P63/mmc Ti(0001) on R-3c Ga2O3(0001) was studied in r2SCAN+rVV10, where its shortest distance across equals 2.11 Å and its interface dipole equals 0.995 eV. Ti3Nb4Mo2 (space group C2/m) was studied in r2SCAN meta-GGA, where its nearest neighbours (Ti–Mo) equals 2.67 Å, its nearest neighbours (Nb–Mo) equals 2.71 Å and its nearest neighbours (Ti–Nb) equals 2.79 Å. Within HSE06 hybrid DFT, BaCdO2 (space group Pnma, no. 62) is found to have a calculated least direct gap of 2.37 eV and a calculated band gap with spin-orbit coupling of 2.26 eV. Within r2SCAN meta-GGA, the Ti4Ni3Pd9(0001) surface (space group P-6m2, no. 187) (NM calculation) is found to have a surface energy of 1.7 J/m². Within r2SCAN meta-GGA, ScMgRuPt (space group F-43m) is found to have a permittivity at 633 nm (ε1) of -3.9 and a permittivity at 633 nm (ε2) of 12. ZrGe2C3 (space group Imm2, no. 44) was studied in DFT (PBEsol), where its transverse speed of sound in a polycrystal equals 3.073 km/s and its elastic Debye temperature equals 433.9 K. Within r2SCAN meta-GGA, Mg3In (space group P63/mmc) is found to have a mean Bader basin volume (Mg) of 10.7 Å³ and a mean Bader basin volume (In) of 56.8 Å³. Within HSE06 hybrid DFT, BaSrNb2O6 (space group Fm-3m, no. 225) (under 2.5 GPa pressure) is found to have a lowest optical phonon at the zone centre (negative if imaginary) of 96.06 cm⁻¹.